PBEsol gives a (001)-oriented MnGaSi surface (space group I4/mmm) (9.2 Å thick film) a workfunction of 3.6 eV.